Calculated properties

[PBE+D3(BJ)] PtSSe in P2_1/m: cell volume (Z = 2) = 111.1 Å³, volume per atom = 18.52 Å³
[PBE] Sr2RuNbO6 in P4/mmm: cell volume (10 atoms) = 129.7 Å³
[r²SCAN] CoRu5 in R32: cell volume (hexagonal axes, 18 atoms) = 233.5 Å³, volume per atom = 12.97 Å³
[SevenNet-0 (machine-learned potential)] BMgNaO3 in P-1: cell volume (12 atoms) = 133.0 Å³, volume per atom = 11.09 Å³
[rVV10] Hf2S8TaZr in P3m1: cell volume = 265.0 Å³, number of formula units Z = 1
[HSE06] CoTa8 in I4/mmm: cell volume (Z = 2) = 308.5 Å³, volume per atom = 17.14 Å³
[PBE] CsAlI4 in P6222: cell volume = 1266 Å³, number of atoms in the cell = 18
[LAK] defect chalcopyrite HgIn2Te4: cell volume = 541.7 Å³, number of atoms in the cell = 14
[HISS+SOC] Au2PRbS4 in I222: cell volume (Z = 2) = 429.9 Å³, volume per atom = 26.87 Å³
[PBE+D3(BJ)] SSeSn in Cm: cell volume = 431.3 Å³, number of formula units Z = 6, volume per atom = 23.96 Å³
[HSE06+D3(BJ)] F6O2PPt in Cmmm: cell volume = 267.3 Å³, number of atoms in the cell = 20
[PBE] AlN3Sc2 in Immm: cell volume = 127.3 Å³, number of formula units Z = 2, volume per atom = 10.60 Å³
[r²SCAN] Cu3PS2Se2 in C2: cell volume (Z = 2) = 299.5 Å³
[r²SCAN] CrRu5Si4 in P4/mmm: cell volume (10 atoms) = 125.8 Å³, volume per atom = 12.58 Å³
[r²SCAN+D3(BJ)-ATM] AlBa2O6Ru in Fm-3m (remark: not the ground state): cell volume = 489.5 Å³, number of formula units Z = 4, volume per atom = 12.24 Å³
[PET-OMat-S (machine-learned potential)] Co2NiPtSi4 in Pm: cell volume = 102.2 Å³, number of formula units Z = 1
[r²SCAN+rVV10] AuRb2S2Tl in Cc: cell volume = 785.0 Å³, number of atoms in the cell = 24
[BEEF-vdW] Mg2S3SeZn2 in C2: cell volume = 363.1 Å³, number of formula units Z = 2
[r²SCAN+rVV10] At2Ba7Cl12 in P-6: cell volume = 655.2 Å³, number of formula units Z = 1
[r²SCAN+U] MnO4Se in I-4: cell volume = 230.0 Å³, number of formula units Z = 2
[r²SCAN+rVV10] CsN4Th3 in R-3m: cell volume (hexagonal axes) = 470.2 Å³, number of atoms in the cell = 24
[BLYP] Sr2TiSnO6 in Pmm2: cell volume = 136.2 Å³, number of atoms in the cell = 10, volume per atom = 13.62 Å³
[PBE] SrTl in Pm-3m: cell volume = 69.48 Å³, number of atoms in the cell = 2, volume per atom = 34.74 Å³
[r²SCAN+rVV10] UCCl in C2/m: cell volume (Z = 4) = 239.3 Å³
[PBEsol] BiLiO3 in R-3c: cell volume (hexagonal axes) = 359.8 Å³, number of atoms in the cell = 30
[r²SCAN] TaPt in Pmma: cell volume = 64.74 Å³, number of atoms in the cell = 4, volume per atom = 16.18 Å³
[PBEsol] Hf2O9Pb3Sn in P4/mmm: cell volume = 206.3 Å³, number of atoms in the cell = 15
[PBE] InMnNi2 in Fm-3m: cell volume (16 atoms) = 222.6 Å³
[PBEsol] Cd2SSe in P-4m2: cell volume = 105.9 Å³, number of formula units Z = 1
[PBEsol] Nb4P7Ta3 in C2/m: cell volume (28 atoms) = 435.2 Å³
[HSE06] hcp Co in P63/mmc (remark: doubtful: it relaxed to a cell whose proportions differ from the given one's by over 8%): cell volume = 24.02 Å³, number of atoms in the cell = 2
[PBEsol] InGaAl4As6 in C222: cell volume = 568.2 Å³, number of formula units Z = 2